Simulation summary

* trigonal InO3Sn in P-31m, no. 162: PBEsol, with the gap widened to HSE06's electronic permittivity with the gap widened to HSE06's 4.0, static permittivity with the gap widened to HSE06's 11.2